Computed values

Ga₂Au₃ in Pnma, No. 62 by DFT-r2SCAN => conventional cell volume (20 atoms) 360.8 Å³
LaPtBr in P-3m1 by rVV10 => cell volume 180.5 Å³, number of formula units Z 2, volume per atom 30.08 Å³
CoMnP₄ in P2₁2₁2, No. 18 by DFT-r2SCAN => volume of the conventional unit cell 153.2 Å³, number of atoms in the cell 12
Cd₂Ca₃AsP₃ in Cm, No. 8 by DFT-PBEsol => conventional cell volume 395.5 Å³, number of formula units Z 2, volume per atom 21.97 Å³
PtHf₂S₆ in C2/m, No. 12 by MACE-MPA-0+D3(BJ) (machine-learned potential) => conventional cell volume (Z = 2) 366.8 Å³
MnP-type PdSi in Pnma by DFT (LDA) => cell volume V (Z = 4) 113.7 Å³
Ti₃₂PtBa₇O₇₂ in Amm2, No. 38 by DFT-r2SCAN => unit cell volume (Z = 2) 2782 Å³
InAl3N4 in Pmn21 by DFT-HSE06 => unit cell volume 183.4 Å³, number of formula units Z 2, volume per atom 11.46 Å³
Pb2AuTaO6 in Fm-3m by DFT-PBE => volume of the unit cell (40 atoms) 571.2 Å³
W₁₇HfSe₃₆ in P6̄m2, No. 187 by r2SCAN+rVV10 => unit-cell volume 1124 Å³, number of atoms in the cell 54
cubic ZnTe by DFT-PBEsol => cell volume 230.6 Å³, number of formula units Z 4
Sn₃HfO₈ in P2, No. 3 by r2SCAN+rVV10 => volume of the unit cell (Z = 1) 142.6 Å³
Zn₃Pt₂Ba in Cmcm, No. 63 by DFT-r2SCAN => cell volume (Z = 4) 475.2 Å³
TaVTe8 in P422 by DFT-PBE => unit-cell volume (Z = 1) 296.2 Å³
Al₂YLaO₆ in R32, No. 155 by DFT-PBEsol => unit cell volume (hexagonal axes) 315.7 Å³, number of formula units Z 3
Pd₄MgO₈ in R3̄m, No. 166 by DFT-r2SCAN => volume of the unit cell (hexagonal axes) 484.1 Å³, number of formula units Z 3